Computed values

terbium orthovanadate (space group I4<sub>1</sub>/amd, no. 141), T/K = 600 / r2SCAN / wavenumber below which vibrational modes carry 50% of the heat current: 64 cm-1 / wavenumber below which vibrational modes carry 90% of the heat current: 234 cm-1
ordered W<sub>0.5</sub>Mo<sub>0.5</sub>O<sub>2</sub> (space group Cmmm, no. 65), T/K = 600 / r2SCAN+U / wavenumber below which vibrational modes carry 50% of the heat current: 94 cm-1 / wavenumber below which vibrational modes carry 90% of the heat current: 258 cm-1
AgMgP<sub>2</sub>O<sub>7</sub> (space group C2, no. 5), T/K = 300 / r2SCAN / wavenumber below which vibrational modes carry 50% of the heat current: 78 cm-1 / wavenumber below which vibrational modes carry 90% of the heat current: 245 cm-1
YAlTe<sub>2</sub> (space group Pm, no. 6), T/K = 600 / r2SCAN+rVV10 / wavenumber below which vibrational modes carry 50% of the heat current: 58 cm-1 / wavenumber below which vibrational modes carry 90% of the heat current: 114 cm-1
Na<sub>2</sub>CaV<sub>4</sub>O<sub>12</sub> (space group P4/nbm, no. 125), T/K = 300 / r2SCAN / wavenumber below which vibrational modes carry 50% of the heat current: 58 cm-1 / wavenumber below which vibrational modes carry 90% of the heat current: 243 cm-1
PdIn<sub>6</sub>Ga<sub>2</sub>O<sub>8</sub> (space group Fm-3m, no. 225), T/K = 300 / r2SCAN / wavenumber below which vibrational modes carry 50% of the heat current: 54 cm-1 / wavenumber below which vibrational modes carry 90% of the heat current: 123 cm-1
InSbSe4 (space group P2/m), at 600 K / r2SCAN+rVV10 / wavenumber below which vibrational modes carry 50% of the heat current: 45 cm-1 / wavenumber below which vibrational modes carry 90% of the heat current: 99 cm-1
Fe3B7O13Cl (space group R3c), at 300 K / r2SCAN+U / wavenumber below which vibrational modes carry 50% of the heat current: 71 cm-1 / wavenumber below which vibrational modes carry 90% of the heat current: 221 cm-1
SrRuSbO<sub>6</sub> (space group P312, no. 149), T/K = 600 / r2SCAN / wavenumber below which vibrational modes carry 50% of the heat current: 72 cm-1 / wavenumber below which vibrational modes carry 90% of the heat current: 197 cm-1
EuSnTeO6 (space group P312), at 300 K / r2SCAN / wavenumber below which vibrational modes carry 50% of the heat current: 62 cm-1 / wavenumber below which vibrational modes carry 90% of the heat current: 158 cm-1
RbBaPO4 (space group Pnma), at 300 K / r2SCAN / wavenumber below which vibrational modes carry 50% of the heat current: 46 cm-1
Sr<sub>2</sub>LuIrO<sub>6</sub> (space group P2<sub>1</sub>/c, no. 14), T/K = 600 / r2SCAN / wavenumber below which vibrational modes carry 50% of the heat current: 57 cm-1 / wavenumber below which vibrational modes carry 90% of the heat current: 173 cm-1